Calculated properties

FeCr2O4 (Cmcm) was studied in r2SCAN+U, where its Pugh's ratio B/G equals 2.30, its longitudinal sound velocity equals 7.73 km s⁻¹, its transverse speed of sound equals 4.06 km s⁻¹, its vm equals 4.54 km s⁻¹, its Debye temperature θD equals 636 K and its minimum lattice thermal conductivity equals 2.0 W/mK. In the lab, FeCr2O4 (Fd-3m) shows a longitudinal speed of sound of 8.65 km/s (298 K). In the lab, FeCr2O4 (chromite, Fd-3m) shows a Debye temperature of 695 K (from elastic constants).
Within r²SCAN, Mg5RhPt6 (Immm) (remark: metallic, and in good metals electrons carry most of the heat) is found to have a Pugh's ratio B/G of 2.25, a longitudinal sound velocity of 4.44 km s⁻¹, a transverse speed of sound of 2.35 km s⁻¹, a vm of 2.62 km s⁻¹, a Debye temperature θD of 315 K and a minimum lattice thermal conductivity of 0.83 W/mK.
Within r²SCAN, Cu4AuSb (F-43m) (remark: metallic, and in good metals electrons carry most of the heat) is found to have a Pugh's ratio B/G of 3.29, a longitudinal sound velocity of 4.09 km s⁻¹, a transverse speed of sound of 1.90 km s⁻¹, a vm of 2.14 km s⁻¹, a Debye temperature θD of 262 K and a minimum lattice thermal conductivity of 0.74 W/mK.
LaY3Cu4 (P4/mmm) was studied in r²SCAN (remark: metallic, and in good metals electrons carry most of the heat), where its Pugh's ratio B/G equals 2.19, its longitudinal sound velocity equals 4.20 km s⁻¹, its transverse speed of sound equals 2.23 km s⁻¹, its vm equals 2.50 km s⁻¹, its Debye temperature θD equals 267 K and its minimum lattice thermal conductivity equals 0.62 W/mK.